Simulation summary

1. ordered K0.5Rb0.5O (Imm2, orthorhombic): LDA unit cell volume 149.6 Å³, number of atoms in the cell 8
2. Co2MgY2 (Immm, orthorhombic): r²SCAN cell volume (10 atoms) 202.1 Å³
3. CuNaSe2Sn (P4/nmm, tetragonal): HSE06 cell volume V 227.3 Å³, number of atoms in the cell 10, volume per atom 22.73 Å³
4. MoSe2Te2W (P-6m2, hexagonal): rVV10 unit cell volume 143.1 Å³, number of formula units Z 1, volume per atom 23.85 Å³
5. Al3Bi2InP2 (Cmm2, orthorhombic): PBEsol cell volume 429.0 Å³, number of formula units Z 2, volume per atom 26.81 Å³
6. Y2CoCH2 (Immm, orthorhombic): r²SCAN cell volume 160.8 Å³, number of atoms in the cell 12
7. Cu4InLu (F-43m, cubic): r2SCAN+SOC unit cell volume (24 atoms) 358.2 Å³
8. B2NP (P-6m2, hexagonal): PBE+D3 unit-cell volume (Z = 1) 50.42 Å³
9. AsCoIn (Pmn2_1, orthorhombic): r²SCAN cell volume V 113.9 Å³, number of atoms in the cell 6
10. NiFe3O5F (P21): r2SCAN+U cell volume (Z = 4) 410.8 Å³
11. BaCaIr3Rh (R-3m): r²SCAN unit cell volume (hexagonal axes) 688.6 Å³, number of formula units Z 6
12. zirconium(IV) sulfide (Fd-3m, cubic): PBEsol unit cell volume 1091 Å³, number of formula units Z 16
13. LiPt2Ti (P4/mmm, tetragonal): TM volume of the unit cell 56.46 Å³, number of atoms in the cell 4
14. SnS (F-43m): PET-MAD-S 1.6 (machine-learned potential) volume of the unit cell (8 atoms) 271.3 Å³
15. scandium tantalate (C2/m, monoclinic): SevenNet-l3i5 (machine-learned potential) conventional cell volume 336.8 Å³, number of formula units Z 4
16. Fe2PtGe (F-43m): r²SCAN unit cell volume (Z = 4) 214.6 Å³, volume per atom 13.41 Å³
17. ZrZnIn (P63/mmc): PET-MAD-S 1.6 (machine-learned potential) unit cell volume 116.7 Å³, number of formula units Z 2
18. arsenolite (tetraarsenic hexoxide): r²SCAN volume of the conventional unit cell 1412 Å³, number of formula units Z 8
19. C3MoSi2 (P3m1, trigonal): PBEsol cell volume 133.9 Å³, number of atoms in the cell 12
20. Eu2GeI6 (P-31m, trigonal): r2SCAN+rVV10 cell volume V 369.5 Å³, number of formula units Z 1
21. Ag3CuMg4Sb4 (I-4c2, tetragonal): r2SCAN+rVV10 cell volume (48 atoms) 1035 Å³, volume per atom 21.57 Å³
22. In2S3Te2 (C2/m, monoclinic): PET-MAD-S 1.6+D3(BJ) (machine-learned potential) conventional cell volume 387.8 Å³, number of atoms in the cell 14
23. CdO4Zn3 (P-43m, cubic): revPBE unit cell volume 109.5 Å³, number of formula units Z 1
24. Ag2CaS2 (P-3m1, trigonal): PET-OMAD-S+D3(BJ) (machine-learned potential) volume of the unit cell (5 atoms) 94.63 Å³